Simulation summary

Formula, Symmetry, Theory, Cohesive energy by AFQMC [eV per atom], Share of the cohesive energy that comes from correlation [%]
BeSiP2, I-42d, AFQMC on cohesion (with the RPA's size correction), 4.30, 39